## tetragonal CdZn2S2Se in I-4m2, no. 119
PET-OMAD-S+D3(BJ) (machine-learned potential) results
unit cell volume (Z = 2): 256.3 Å³
volume per atom: 21.36 Å³

## Sc2Se3 in R-3c
r²SCAN+rVV10 results
unit-cell volume (hexagonal axes): 721.2 Å³
number of formula units Z: 6